First-principles data

1. trigonal Zr2C in P-3m1: PET-OMat-S (machine-learned potential) conventional cell volume (Z = 1) 52.14 Å³
2. YbCo3 in R-3m: r²SCAN unit-cell volume (hexagonal axes, Z = 9) 515.2 Å³
3. tetragonal ordered Cd0.5Hg0.5O in I-42d: r2SCAN+rVV10 cell volume (16 atoms) 268.6 Å³, volume per atom 16.79 Å³
4. hexagonal YOs3Si2 in P6/mmm: GGA-PBE volume of the conventional unit cell (6 atoms) 98.40 Å³, volume per atom 16.40 Å³
5. tetragonal MgSb2 in I4122: r2SCAN+rVV10 unit-cell volume 368.5 Å³, number of formula units Z 4
6. rhombohedral RbDyS2 in R-3m: r2SCAN+rVV10 unit cell volume (hexagonal axes) 322.1 Å³, number of atoms in the cell 12, volume per atom 26.84 Å³
7. rhombohedral MgInGaO4 in R3m: r²SCAN volume of the unit cell (hexagonal axes) 244.0 Å³, number of atoms in the cell 21
8. Ca3SeC3 in Cmmm: MS1 volume of the conventional unit cell (Z = 2) 302.0 Å³
9. cubic WAgNi4 in F-43m: GGA-PBEsol unit-cell volume 287.0 Å³, number of formula units Z 4
10. Al2Te5 in I4/m: PET-OMat-S (machine-learned potential) volume of the unit cell (14 atoms) 481.0 Å³, volume per atom 34.36 Å³
11. RbInAsH in P63mc: HSE volume of the conventional unit cell 212.8 Å³, number of atoms in the cell 8
12. tetragonal Zr3HfO8 in P-4m2: GGA-PBEsol unit cell volume 132.2 Å³, number of formula units Z 1
13. trigonal SnGe3C8 in P3m1: r²SCAN unit cell volume 127.6 Å³, number of formula units Z 1
14. hexagonal Ba5Bi3 in P63/mcm: r2SCAN+rVV10 unit cell volume (16 atoms) 705.8 Å³, volume per atom 44.11 Å³
15. orthorhombic Nb3B4 in Immm: GGA-PBEsol unit cell volume 144.1 Å³, number of formula units Z 2, volume per atom 10.29 Å³
16. Ag2ZnSnS4 in I-4: r2SCAN+rVV10 unit cell volume (16 atoms) 361.9 Å³, volume per atom 22.62 Å³